* Cu10NiCo3 (No. 5): GGA-PBEsol (remark: another spin order may be lower) total moment μ_tot 4.68 μB per formula unit
* W8ZnBa7O32 (No. 1): r2SCAN meta-GGA total magnetization per formula unit 0.00 Bohr magnetons
* SnInAu2Li4 (No. 160): r2SCAN meta-GGA magnetic moment per formula unit 0.00 μB
* Al9Ni4Sc11 (No. 65): r2SCAN meta-GGA net moment per formula unit 0.00 μB